Simulation summary

YPt2Ge in Cmcm; r2SCAN meta-GGA (remark: metallic, and in good metals electrons carry most of the heat); bulk-to-shear modulus ratio 2.58; longitudinal wave velocity 4.33 km s⁻¹; transverse wave speed c_T 2.19 km s⁻¹; average speed of sound 2.45 km s⁻¹; Θ_D 278 K; κ_ph,min 0.70 W/(m·K)
CsSi(P2O7)F in P21; r2SCAN meta-GGA; bulk-to-shear modulus ratio 1.71; longitudinal wave velocity 4.66 km s⁻¹; transverse wave speed c_T 2.67 km s⁻¹; average speed of sound 2.97 km s⁻¹; Θ_D 362 K; κ_ph,min 0.93 W/(m·K)
CaHf4Se8 in R-3m; r2SCAN+rVV10 (remark: metallic, and in good metals electrons carry most of the heat); bulk-to-shear modulus ratio 1.40; longitudinal wave velocity 3.52 km s⁻¹; transverse wave speed c_T 2.13 km s⁻¹; average speed of sound 2.35 km s⁻¹; Θ_D 239 K; κ_ph,min 0.50 W/(m·K)
Zr4GaC3 in P63/mmc; r2SCAN meta-GGA (remark: metallic, and in good metals electrons carry most of the heat); bulk-to-shear modulus ratio 1.35; longitudinal wave velocity 7.19 km s⁻¹; transverse wave speed c_T 4.39 km s⁻¹; average speed of sound 4.85 km s⁻¹; Θ_D 584 K; κ_ph,min 1.5 W/(m·K)
La9Ru4In5 in I4/mmm; r2SCAN meta-GGA (remark: metallic, and in good metals electrons carry most of the heat); bulk-to-shear modulus ratio 2.41; longitudinal wave velocity 3.36 km s⁻¹; transverse wave speed c_T 1.74 km s⁻¹; average speed of sound 1.95 km s⁻¹; Θ_D 192 K; κ_ph,min 0.42 W/(m·K)
VO2 in Pbca; r2SCAN+U; bulk-to-shear modulus ratio 2.22; longitudinal wave velocity 8.76 km s⁻¹; transverse wave speed c_T 4.64 km s⁻¹; average speed of sound 5.19 km s⁻¹; Θ_D 711 K; κ_ph,min 2.1 W/(m·K) [observed: VO2.00 (alloy): Debye temperature = 700 K (powder, calorimetric, from heat capacity at 150 K, semiconducting phase)]
CrMn3 in P4/mmm; r2SCAN meta-GGA (remark: metallic, and in good metals electrons carry most of the heat); bulk-to-shear modulus ratio 1.48; longitudinal wave velocity 5.04 km s⁻¹; transverse wave speed c_T 3.01 km s⁻¹; average speed of sound 3.33 km s⁻¹; Θ_D 406 K; κ_ph,min 1.0 W/(m·K)
Y6Cu2Al in Immm; r2SCAN meta-GGA (remark: metallic, and in good metals electrons carry most of the heat); bulk-to-shear modulus ratio 2.07; longitudinal wave velocity 4.36 km s⁻¹; transverse wave speed c_T 2.36 km s⁻¹; average speed of sound 2.64 km s⁻¹; Θ_D 265 K; κ_ph,min 0.58 W/(m·K)
Ba2IrAu in P21/m; r2SCAN meta-GGA (remark: metallic, and in good metals electrons carry most of the heat); bulk-to-shear modulus ratio 2.40; longitudinal wave velocity 2.64 km s⁻¹; transverse wave speed c_T 1.37 km s⁻¹; average speed of sound 1.53 km s⁻¹; Θ_D 143 K; κ_ph,min 0.29 W/(m·K)
C8H8B2F4 in P21/c; r2SCAN+rVV10; bulk-to-shear modulus ratio 2.61; longitudinal wave velocity 3.52 km s⁻¹; transverse wave speed c_T 1.77 km s⁻¹; average speed of sound 1.99 km s⁻¹; Θ_D 282 K; κ_ph,min 0.89 W/(m·K)
Sr8CuIn2 in C2/m; r2SCAN meta-GGA (remark: metallic, and in good metals electrons carry most of the heat); bulk-to-shear modulus ratio 1.70; longitudinal wave velocity 2.97 km s⁻¹; transverse wave speed c_T 1.71 km s⁻¹; average speed of sound 1.89 km s⁻¹; Θ_D 165 K; κ_ph,min 0.30 W/(m·K)
Hf6NiAs2 in P-62m; r2SCAN meta-GGA (remark: metallic, and in good metals electrons carry most of the heat); bulk-to-shear modulus ratio 1.69; longitudinal wave velocity 4.53 km s⁻¹; transverse wave speed c_T 2.61 km s⁻¹; average speed of sound 2.89 km s⁻¹; Θ_D 325 K; κ_ph,min 0.77 W/(m·K)
Ba3Ho4O9 in R32; r2SCAN meta-GGA; bulk-to-shear modulus ratio 2.14; longitudinal wave velocity 4.98 km s⁻¹; transverse wave speed c_T 2.67 km s⁻¹; average speed of sound 2.98 km s⁻¹; Θ_D 347 K; κ_ph,min 0.88 W/(m·K)
Zr2FePd in P4/mmm; r2SCAN meta-GGA (remark: metallic, and in good metals electrons carry most of the heat); bulk-to-shear modulus ratio 3.57; longitudinal wave velocity 4.70 km s⁻¹; transverse wave speed c_T 2.13 km s⁻¹; average speed of sound 2.40 km s⁻¹; Θ_D 274 K; κ_ph,min 0.74 W/(m·K)
Ti2Cu2GeSiAs2 in P-4m2; r2SCAN meta-GGA (remark: metallic, and in good metals electrons carry most of the heat); bulk-to-shear modulus ratio 1.72; longitudinal wave velocity 5.85 km s⁻¹; transverse wave speed c_T 3.35 km s⁻¹; average speed of sound 3.72 km s⁻¹; Θ_D 451 K; κ_ph,min 1.2 W/(m·K)
Zn2Al in I4/mmm; r2SCAN meta-GGA (remark: metallic, and in good metals electrons carry most of the heat); bulk-to-shear modulus ratio 3.87; longitudinal wave velocity 4.53 km s⁻¹; transverse wave speed c_T 1.99 km s⁻¹; average speed of sound 2.24 km s⁻¹; Θ_D 271 K; κ_ph,min 0.78 W/(m·K)